Formula, Symmetry, Case, Method, Remark, Result
Ba2As, "I4/mmm, No. 139", (1 0 2) slab, r2SCAN+rVV10, -, surface energy γ 0.53 J/m²
CuAgBiO3, "Pc, No. 7", -, r2SCAN, -, calculated band gap 0.15 eV
Sc2Zr2Rh3, R-3m, -, r2SCAN, -, bulk elastic modulus 128 GPa
skippenite (Bi2TeSe2), R-3m, -, HSE06+D3, -, magnetization M 0.00 μB/atom
Ag5BrI4, I4/mmm, -2% biaxial strain in the (110) plane, r2SCAN, -, strain perpendicular to the (110) plane 2.214 %
RbCaVBr6, "P312, No. 149", -, r2SCAN+U+rVV10, -, J_s 0.074 T
V6RuRh, "Cmmm, No. 65", -, r2SCAN, -, mean V Bader volume 11.2 Å³; mean Ru Bader volume 19.0 Å³; mean Rh Bader volume 19.1 Å³
Mg2Ni12Si7, "P-6, No. 174", -, r2SCAN, -, CIELAB lightness 78; colour parameter a* 2; yellowness (b*) 2; chroma C* 2
ZrO2 (110) [Pca21]/Ag (110) [Fm-3m], -, -, r2SCAN+rVV10, this method missed its lab check, bulk static ε_zz of the film material (z along the film normal) 24.4; clamped-ion bulk permittivity of the film material in the film thickness direction 5.11
Rb2TiI4Cl2, "C2/m, No. 12", -, r2SCAN+rVV10, -, magnitude of the Ti quadrupole coupling constant 30.4 MHz; Ti NQR frequency ν_NQR (highest line) 6.51 MHz; electric field gradient V_zz at I 31.7 ×10²¹ V/m²; EFG asymmetry (I) 0.30; magnitude of the I quadrupole coupling constant 527 MHz; I NQR frequency ν_NQR (highest line) 155 MHz
FeB-type LaSi, -, -, r2SCAN, -, average on-site harmonic force constant for lanthanum 93 N/m; average on-site harmonic force constant for silicon 93 N/m
NdBi2O4I, "P4/mmm, No. 123", -, r2SCAN, -, electric field gradient V_zz at Bi -17.7 ×10²¹ V/m²; EFG asymmetry (Bi) 0.00; magnitude of the Bi quadrupole coupling constant 180 MHz; Bi NQR frequency ν_NQR (highest line) 30.0 MHz; electric field gradient V_zz at O 7.50 ×10²¹ V/m²; EFG asymmetry (O) 0.81
TbCuTeS, P21/c, (11-1) surface, r2SCAN, -, surface energy γ 0.54 J/m²
HRhS2, "Pmn21, No. 31", -, r2SCAN, doubtful: it includes the strain energy of another functional's geometry, formation energy from the elements -0.45 eV/atom
Cs2SrCd2S4, C2/m, -, r2SCAN+rVV10, -, splitting of the top two valence bands 0.00 eV
MgZnO (Mg fraction 0.631), "Fm-3m, No. 225", disordered solid solution, HSE06, -, calculated E_g^SOC 4.53 eV